With r2SCAN+rVV10, we obtain for RbNaTcCl6 (#163) a total spin moment of 0.00 μB per formula unit.
Calculations on Na2Ni7O14 (#148) with r2SCAN+U yield a total spin moment of 0.00 μB per formula unit.
Calculations on HfWNi2Ir4 (#38) with r2SCAN meta-GGA yield a total spin moment of 1.32 μB per formula unit.
Calculations on WO3 (P4/nmm) with r2SCAN meta-GGA yield a total spin moment of 0.00 μB per formula unit.
Calculations on K2HfRuO6 (#225) with MS2 (remark: another spin order may be lower) yield a total spin moment of 1.90 μB per formula unit.
With r2SCAN+rVV10, we obtain for BiSnO2Cl (I4mm) a total spin moment of 0.00 μB per formula unit.
Calculations on SrLuAu4 (#123) with r2SCAN meta-GGA yield a total spin moment of 0.00 μB per formula unit.
With rev-vdW-DF2, we obtain for Fe2PBr (#99) (remark: another spin order may be lower) a total spin moment of 4.37 μB per formula unit.
Calculations on Na2PdO3 (C2/m) with r2SCAN meta-GGA yield a total spin moment of 0.00 μB per formula unit.
With GGA-PBEsol, we obtain for LaAcCu2Te4 (#12) a total spin moment of 0.00 μB per formula unit.
With PBEsol+SOC, we obtain for TaNiCo2Cu2 (#44) (remark: another spin order may be lower) a total spin moment of 1.41 μB per formula unit.
Calculations on LiTi2N3 (#12) with r2SCAN meta-GGA yield a total spin moment of 0.00 μB per formula unit.
With r2SCAN meta-GGA, we obtain for KW19N30 (#174) a total spin moment of 0.00 μB per formula unit.
Calculations on CaCuP (#194) with PBE0 yield a total spin moment of 0.00 μB per formula unit.
Calculations on CoCu (#187) with GGA-PBEsol yield a total spin moment of 1.63 μB per formula unit.
With r2SCAN meta-GGA, we obtain for Ti2Zn3Al3 (#99) a total spin moment of 0.00 μB per formula unit.